In$_{2}$ErPmTe$_{4}$ (R$\bar{3}$m) / PBEsol, fully quasi-harmonic / fully quasi-harmonic average linear thermal expansivity at 300 K using the PBEsol functional: 22.9 ×10⁻⁶ K⁻¹